First-principles data

[r2SCAN] MoN (molybdenum mononitride) (Pnma, orthorhombic): cell volume = 80.48 Å³, number of atoms in the cell = 8
[r²SCAN+SOC] MgHgZn2Se4 (P-4m2, tetragonal): cell volume (8 atoms) = 201.1 Å³
[r2SCAN] diamond cubic silicon (Fd-3m, cubic): cell volume = 161.4 Å³, number of atoms in the cell = 8
[r2SCAN] Mn2Ta5 (I4/mmm): cell volume = 238.2 Å³, number of formula units Z = 2
[r²SCAN+U] LaFeO4 (Cmc21): cell volume (24 atoms) = 285.8 Å³
[r²SCAN+U] KFeAsO4 (R-3, rhombohedral): cell volume (hexagonal axes) = 645.5 Å³, number of atoms in the cell = 42
[SevenNet-0 (machine-learned potential)] D022 niobium trialuminide (I4/mmm, tetragonal): cell volume (8 atoms) = 128.5 Å³
[revPBE] GeCSi2O8 (C2, monoclinic): cell volume (Z = 2) = 309.3 Å³
[r2SCAN] Zr2VCN2 (P3m1, trigonal): cell volume (6 atoms) = 67.07 Å³
[r²SCAN+rVV10] ZnAl2SnO6 (P-3m1, trigonal): cell volume = 110.7 Å³, number of atoms in the cell = 10
[PBEsol] Cu3SbS4 (P-43m): cell volume = 152.1 Å³, number of formula units Z = 1
[PBEsol] CsErS2 (R-3m, rhombohedral): cell volume (hexagonal axes) = 332.5 Å³, number of atoms in the cell = 12, volume per atom = 27.71 Å³
[PBEsol] In4NP3 (Pmm2): cell volume (8 atoms) = 180.1 Å³
[SevenNet-l3i5 (machine-learned potential)] BaCuF4 (P4/mbm): cell volume = 203.1 Å³, number of formula units Z = 2
[PBEsol] W4CuAgAl6 (C2/m, monoclinic): cell volume = 354.4 Å³, number of formula units Z = 2
[r2SCAN] NiRu2 (P-3m1, trigonal): cell volume (3 atoms) = 38.22 Å³, volume per atom = 12.74 Å³
[r²SCAN+rVV10] Y2NBr2Cl (C2/m, monoclinic): cell volume (24 atoms) = 569.5 Å³, volume per atom = 23.73 Å³
[PBEsol] LiMnBO3 (lithium manganese borate) (P-6, hexagonal): cell volume = 177.3 Å³, number of atoms in the cell = 18
[r²SCAN+rVV10] TlAuTc2O8 (C2/m, monoclinic): cell volume = 379.2 Å³, number of atoms in the cell = 24, volume per atom = 15.80 Å³
[r2SCAN] Hg5S4Se (I-4, tetragonal): cell volume = 534.1 Å³, number of formula units Z = 2
[MACE-MPA-0 (machine-learned potential)] La2Zn17 (R-3m, rhombohedral): cell volume (hexagonal axes) = 959.9 Å³, number of formula units Z = 3, volume per atom = 16.84 Å³
[r²SCAN+rVV10] Hf3ZrO (Cm, monoclinic): cell volume (20 atoms) = 368.0 Å³, volume per atom = 18.40 Å³
[r²SCAN+rVV10] MgSb2SiTe6 (R-3m, rhombohedral): cell volume (hexagonal axes, 30 atoms) = 894.9 Å³
[PET-MAD-S 1.6 (machine-learned potential)] In2S (indium(I) sulfide) (Pn-3m, cubic): cell volume = 236.5 Å³, number of formula units Z = 2, volume per atom = 39.41 Å³
[PBE] WOs2 (I4/mmm, tetragonal): cell volume = 89.82 Å³, number of formula units Z = 2, volume per atom = 14.97 Å³
[r2SCAN] Ti2Cu3 (I4/mmm, tetragonal): cell volume = 136.4 Å³, number of atoms in the cell = 10, volume per atom = 13.64 Å³
[r²SCAN+rVV10] Tl4SnSe3S (Cc, monoclinic): cell volume = 1084 Å³, number of atoms in the cell = 36, volume per atom = 30.11 Å³
[PET-OMAD-S (machine-learned potential)] WP2 (tungsten diphosphide) (C2/m, monoclinic): cell volume = 173.7 Å³, number of atoms in the cell = 12, volume per atom = 14.47 Å³
[PET-OMAD-S (machine-learned potential)] ordered Zr0.75Ti0.25As (P3m1, trigonal): cell volume (8 atoms) = 152.6 Å³
[r2SCAN] Cs2SrV4O12 (P4/mmm, tetragonal): cell volume (19 atoms) = 352.3 Å³
[r²SCAN+rVV10] Cs3TlV2O6F2 (P-3m1, trigonal): cell volume = 288.3 Å³, number of atoms in the cell = 14
[r2SCAN] VMoRh2 (Cmmm, orthorhombic): cell volume (Z = 2) = 111.8 Å³